First-principles data

Cs₂Rb₂HgSb₂ (R-3m); HSE06 hybrid DFT; unit cell volume (hexagonal axes, 21 atoms) 1125 Å³
Zn₃O(SO₄)₂ (P2₁/m); r2SCAN meta-GGA; conventional cell volume 345.2 Å³; number of atoms in the cell 28
CsHS (I4mm); PET-MAD-S 1.6 (machine-learned potential); cell volume V (Z = 2) 195.8 Å³
InBPSb (R3m); r2SCAN meta-GGA; conventional cell volume (hexagonal axes, 24 atoms) 517.0 Å³
HgZnSSe (P3m1); GGA-PBEsol; volume of the unit cell 95.56 Å³; number of formula units Z 1
NaSrBiF₆ (P3); DFT-LDA; cell volume (Z = 1) 116.4 Å³
PbUO₄ (R-3m); r²SCAN+rVV10; unit-cell volume (hexagonal axes, 18 atoms) 250.6 Å³
BaIr₂BAs (I4mm); HSE06 hybrid DFT; volume of the unit cell 192.0 Å³; number of atoms in the cell 10
Mn(OH)Br (P6₃mc); r²SCAN+U+rVV10; unit cell volume (Z = 2) 117.2 Å³
Ta₄NiIr₇ (C2/m); PET-OMat-S (machine-learned potential); unit-cell volume (24 atoms) 366.6 Å³
W₃Mo (P2/m); GGA-PBE; cell volume (4 atoms) 64.06 Å³
Mg2ScTa (Pmm2); MACE-MPA-0 (machine-learned potential); unit cell volume (4 atoms) 82.32 Å³; volume per atom 20.58 Å³
Ni₂Ag₃ (C2/m); GGA-PBEsol; volume of the conventional unit cell 141.1 Å³; number of formula units Z 2
Pd₂AgCu (Fm-3m); GGA-PBEsol; unit cell volume 230.3 Å³; number of atoms in the cell 16
YZnGaO₄ (R3m); HSE06 hybrid DFT; cell volume (hexagonal axes) 258.3 Å³; number of atoms in the cell 21
Sr₄S₃ (R-3m); r2SCAN meta-GGA; cell volume (hexagonal axes, 21 atoms) 664.3 Å³
CdZnTe₂ (P-4m2); GGA-PBE (remark: doubtful: the cell may not be fully relaxed); unit cell volume 131.1 Å³; number of atoms in the cell 4; volume per atom 32.78 Å³
CaIr₂Ga₂ (P4/nmm); r2SCAN meta-GGA; volume of the conventional unit cell (Z = 2) 181.7 Å³
InGa₃AlSb₅ (R3m); r2SCAN meta-GGA; volume of the conventional unit cell (hexagonal axes) 906.6 Å³; number of atoms in the cell 30
SnSiO₄ (Cmmm); rVV10; volume of the conventional unit cell 123.6 Å³; number of atoms in the cell 12
RbKHgSb (P6₃mc); r2SCAN meta-GGA; volume of the unit cell 308.8 Å³; number of formula units Z 2
YSe₂ (P2₁/c); r2SCAN meta-GGA; unit cell volume (12 atoms) 279.1 Å³
La₂Y₆₈Hf₃Mo₁₁O₁₄₄ (P-1); r2SCAN meta-GGA; volume of the conventional unit cell 3076 Å³; number of formula units Z 1
ZrSc₂Ti₃Sn₃ (Amm2); r2SCAN meta-GGA; unit cell volume 381.0 Å³; number of formula units Z 2